Calculated properties

Within r²SCAN+U, Ag3Fe2O5 (C2/m) (remark: the magnetic order is undecided) is found to have a net magnetic moment of 0.00 μB/formula unit.
Within PBE, CoAg<sub>2</sub>Cu intermetallic (P-6m2) (remark: another spin order may be lower) is found to have a net magnetic moment of 1.75 μB/formula unit.
Zr<sub>2</sub>CoH<sub>5</sub> (zirconium cobalt hydride) (I4cm) was studied in PBE, where its net magnetic moment equals 0.66 μB/formula unit.
MgTi4Co5 (P4/mmm) was studied in r²SCAN (remark: the magnetic order is undecided), where its net magnetic moment equals 3.26 μB/formula unit.
Ti<sub>3</sub>Ta intermetallic (Imm2) was studied in r²SCAN (remark: the magnetic order is undecided), where its net magnetic moment equals 0.00 μB/formula unit.
CoBeB<sub>2</sub> (cobalt beryllium boride) (Pmc2<sub>1</sub>) was studied in r²SCAN, where its net magnetic moment equals 0.00 μB/formula unit.
Within r²SCAN, O3-sodium nickelate (R-3m) (remark: another spin order may be lower) is found to have a net magnetic moment of 1.0 μB/formula unit.
IrFe8 (I4/mmm) was studied in HSE06, where its net magnetic moment equals 24.13 μB/formula unit.